HSE06 hybrid DFT run on tetragonal K2HgSnS4 (I-42m, tetragonal) finished: calculated bandgap energy = 2.96 eV
r2SCAN+rVV10 run on Rb3Ho3PaS8 (R-3m) (remark: 4f levels left out) finished: calculated bandgap energy = 0.56 eV
HSE06 hybrid DFT run on triclinic AlH5C6OCl2 (P-1, triclinic) finished: calculated bandgap energy = 4.71 eV
HSE06 hybrid DFT run on orthorhombic Mg3Au2Cu (Cmmm, orthorhombic), lattice parameters set to Mg3Ir2Cu values finished: calculated bandgap energy = 0.00 eV